At the r2SCAN meta-GGA level, ScW3N6 [P63/mcm] shows a density of 9.47 g/cm³, a cohesive energy of 6.36 eV/atom and a states at Fermi level of 0.46 per eV per atom.
At the HSE06 hybrid DFT level, tetragonal Ce2EuS2F4 [I4/mmm, tetragonal] shows a calculated gap of one spin of 2.80 eV.
According to r2SCAN meta-GGA, rhombohedral ZrAl8C7 [R-3m, rhombohedral] has a density of 3.48 g/cm³, an energy above competing phases of 11 meV/atom, a cohesive energy of 5.80 eV/atom and a states at Fermi level of 0.06 per eV per atom.
At the r2SCAN+rVV10 level, ScAl3(111) with a ScPd3(111) overlayer shows a work of separation of 3.70 J/m², a shortest distance across of 2.66 Å and a contact potential of 0.10 eV.
According to r2SCAN meta-GGA, orthorhombic Sr2Mg5In5 [Pmmm, orthorhombic] has an elastic constant (C44) of 17.1 GPa, an elastic constant (C55) of 16.8 GPa and an elastic constant (C66) of 23.9 GPa.
According to HSE06 hybrid DFT, triclinic C7H13N3O3 [P-1, triclinic] has a calculated band gap of 6.3 eV.
According to r2SCAN+rVV10, C8H18Cl4Si2 [P-1] has a hole mass (at 5° from [011]) of 1.0 m_e, a hole mass (at 4° from [1−11]) of 8.6 m_e and a hole mass (at 22° from the normal to the bc plane) of 17 m_e.
According to r2SCAN+rVV10, Pnma YScO3(100) on Pnma GdScO3(100) has a work of separation of 3.26 J/m², a shortest distance across of 2.09 Å and an interface dipole of 0.00 eV.